Computed values

Crystal; Symmetry; Method; Result
NbFeAs; F-43m, no. 216; r2SCAN meta-GGA; "average Bader volume of Nb 14.0 Å3; average Bader volume of Fe 12.4 Å3; average Bader volume of As 19.0 Å3"
SmAgPb; P63mc; r2SCAN meta-GGA; "average Bader volume of Sm 20.9 Å3; average Bader volume of Ag 24.1 Å3; average Bader volume of Pb 31.7 Å3"
quadruple perovskite TmCu3Fe4O12; Im-3, no. 204; r2SCAN+U; "average Bader volume of Tm 12.0 Å3; average Bader volume of Cu 9.2 Å3; average Bader volume of Fe 7.2 Å3; average Bader volume of O 10.9 Å3"
KLiPbCl6; P312; r2SCAN+rVV10; "average Bader volume of K 21.7 Å3; average Bader volume of Li 3.6 Å3; average Bader volume of Pb 16.5 Å3; average Bader volume of Cl 34.0 Å3"
V2W2Al; C2/m, no. 12; r2SCAN meta-GGA; "average Bader volume of V 12.0 Å3; average Bader volume of W 18.7 Å3; average Bader volume of Al 12.2 Å3"
Y5Sb3F; P63/mcm, no. 193; r2SCAN meta-GGA; "average Bader volume of Y 17.7 Å3; average Bader volume of Sb 38.1 Å3; average Bader volume of F 14.9 Å3"
Sb2OSe2; C2/m; r2SCAN+rVV10; "average Bader volume of Sb 22.2 Å3; average Bader volume of O 13.9 Å3; average Bader volume of Se 30.6 Å3"
Na2BeTe2; Ibam, no. 72; r2SCAN+rVV10; "average Bader volume of Na 10.2 Å3; average Bader volume of Be 3.2 Å3; average Bader volume of Te 53.2 Å3"
FeV2O6; P-1; r2SCAN+U; "average Bader volume of Fe 8.8 Å3; average Bader volume of V 6.9 Å3; average Bader volume of O 13.1 Å3"
Pd6AlSb2; P-62m, no. 189; r2SCAN meta-GGA; "average Bader volume of Pd 17.7 Å3; average Bader volume of Al 5.8 Å3; average Bader volume of Sb 18.0 Å3"
NaCu4F8; C2/m, no. 12; r2SCAN+U; "average Bader volume of Na 8.9 Å3; average Bader volume of Cu 10.2 Å3; average Bader volume of F 15.0 Å3"
γ-sodium tetraborate; P-1, no. 2; r2SCAN meta-GGA; "average Bader volume of Na 8.8 Å3; average Bader volume of B 1.4 Å3; average Bader volume of O 15.4 Å3"
Sc11Pd4Al9; Cmmm, no. 65; r2SCAN meta-GGA; "average Bader volume of Sc 12.0 Å3; average Bader volume of Pd 25.5 Å3; average Bader volume of Al 24.4 Å3"
HfIrPdGa; I-4m2; r2SCAN meta-GGA; "average Bader volume of Hf 12.1 Å3; average Bader volume of Ir 20.9 Å3; average Bader volume of Pd 16.9 Å3; average Bader volume of Ga 13.0 Å3"
MnOF2; P21/c, no. 14; r2SCAN+U; "average Bader volume of Mn 9.4 Å3; average Bader volume of O 13.9 Å3; average Bader volume of F 14.4 Å3"
ordered Zr0.5Ti0.5Fe; Fm-3m, no. 225; r2SCAN meta-GGA; "average Bader volume of Zr 14.1 Å3; average Bader volume of Ti 11.1 Å3; average Bader volume of Fe 17.8 Å3"
Ca3AlO; Pm-3m, no. 221; r2SCAN meta-GGA; "average Bader volume of Ca 15.0 Å3; average Bader volume of Al 50.8 Å3; average Bader volume of O 16.4 Å3"
LaMg3Co; P21/m, no. 11; r2SCAN meta-GGA; "average Bader volume of La 25.6 Å3; average Bader volume of Mg 16.6 Å3; average Bader volume of Co 37.0 Å3"
LaY2ScS4; P2/m, no. 10; r2SCAN meta-GGA; "average Bader volume of La 21.2 Å3; average Bader volume of Y 15.4 Å3; average Bader volume of Sc 12.1 Å3; average Bader volume of S 26.9 Å3"
CaBiSbO6; P-31c, no. 163; r2SCAN meta-GGA; "average Bader volume of Ca 12.6 Å3; average Bader volume of Bi 12.7 Å3; average Bader volume of Sb 9.1 Å3; average Bader volume of O 15.3 Å3"
Ag2CuTe2S6; C2/m, no. 12; r2SCAN meta-GGA; "average Bader volume of Ag 18.4 Å3; average Bader volume of Cu 12.2 Å3; average Bader volume of Te 20.0 Å3; average Bader volume of S 24.4 Å3"
YRuSi; Pnma; r2SCAN meta-GGA; "average Bader volume of Y 14.7 Å3; average Bader volume of Ru 21.6 Å3; average Bader volume of Si 17.3 Å3"
LaAu2ZnGe; I-4m2; r2SCAN meta-GGA; "average Bader volume of La 22.7 Å3; average Bader volume of Au 24.9 Å3; average Bader volume of Zn 14.4 Å3; average Bader volume of Ge 18.0 Å3"
K2ThSe3; C2/m; r2SCAN+rVV10; "average Bader volume of K 21.7 Å3; average Bader volume of Th 22.4 Å3; average Bader volume of Se 41.6 Å3"